First-principles data

When Ba2Zn6Si3 in P-62m is calculated with r²SCAN, the plasma frequency is 2.74 eV, the root-mean-square Fermi velocity is 5.05 ×10⁵ m/s, the ρ0λ product is 34.0 ×10⁻¹⁶ Ω m², the ωp,min is 1.98 eV, the largest intraband plasma frequency is 3.84 eV and the resistivity scaling figure of merit ρλ for the best axis is 16.9 ×10⁻¹⁶ Ω m².